r2SCAN+U predicts that trigonal TiCrAsO6 (P-31c) (evaluated at temperature T = 300 K) has a phonon thermal conductivity of 15 W/(m·K), an isotopically pure lattice thermal conductivity of 15 W/(m·K), a lattice contribution to the thermal conductivity with 100 nm grains of 8.3 W/(m·K), a phononic thermal diffusivity of 5.0 mm²/s, a volumetric heat capacity at constant volume of 2.95 MJ/(m³ K) and a heat-capacity-weighted anharmonic phonon linewidth as a percentage of frequency of 1.6.